Q: What does HSE06 hybrid DFT give for rhombohedral yttrium monobromide (R-3m)?
A: The largest magnitude of the magnetisation integrated over one Y-centred atomic sphere is 0.15 μ_B.

Task: estimate the HSE06 hybrid DFT result for Li2Mn(CO3)(SO4) (P21/m).
Answer: largest magnitude of the magnetisation integrated over one Mn-centred atomic sphere 4.24 μ_B

Q: What does HSE06 hybrid DFT give for monoclinic ScTiSe3 (C2/m)?
A: The largest magnitude of the magnetisation integrated over one Ti-centred atomic sphere is 0.82 μ_B.

Q: What does HSE06 hybrid DFT give for monoclinic K2TaBr2Cl4 (C2/m)?
A: The largest magnitude of the magnetisation integrated over one Ta-centred atomic sphere is 0.55 μ_B.